With r2SCAN meta-GGA, we obtain for the CdSb-type ZnAs(001) surface (Zn termination above As, from the bulk band edges) an E_vac − E_CBM of 4.05 eV. Calculations on an atomically thin sheet of BiTe₂ [C2/m] (2-layer) with HISS yield an E_vac − E_CBM of 3.81 eV. With HSE06 hybrid DFT, we obtain for the high-temperature La₂WO₆(010) surface (O termination above 2 O, from the bulk band edges) an E_vac − E_CBM of 2.90 eV. With HSE06 hybrid DFT, we obtain for the Na₂CN₂(010) surface [C2/m] (Na₂CN₂ termination above Na₂CN₂, from the bulk band edges) an E_vac − E_CBM of 0.56 eV. With HSE06 hybrid DFT, we obtain for the (110) surface of Ag2CuTaTe4 [P-42m] (ending in half a plane of Ag2Te2 over CuTaTe2, from the bulk band edges) an E_vac − E_CBM of 2.88 eV. With HSE06 hybrid DFT, we obtain for the HfTi₂Pt₄Sb₄(001) surface [I4̄2m] (half a layer of Pt termination above HfSb₂, from the bulk band edges) an E_vac − E_CBM of 3.59 eV. With r2SCAN meta-GGA, we obtain for the wittichenite BiCu₃S₃(011) surface (S termination above Cu and S, from the bulk band edges) an E_vac − E_CBM of 4.07 eV. Calculations on the LaYO₃(101) surface [Ibca] (YO₂ termination above La₂O₂, from the bulk band edges) with HSE06 hybrid DFT yield an E_vac − E_CBM of 0.08 eV. Calculations on the Nb₂O₃(101̄1) surface [R3̄] (O termination above O and 2 Nb, from the bulk band edges) with r2SCAN meta-GGA yield an E_vac − E_CBM of 3.68 eV. With r2SCAN meta-GGA, we obtain for the Ge₇Si₂₅(2̄12) surface [P1] (Ge₅Si₁₁ termination above Ge₂Si₁₄, from the bulk band edges) an E_vac − E_CBM of 4.38 eV. With HSE06 hybrid DFT, we obtain for the (001) surface of IrPTe [Pbca] (12.2 Å film) an E_vac − E_CBM of 4.13 eV. With r2SCAN+U, we obtain for the Rb₂KNiF₆(101) surface [I4/mmm] (half a layer of K termination above Rb, from the bulk band edges) an E_vac − E_CBM of 3.61 eV.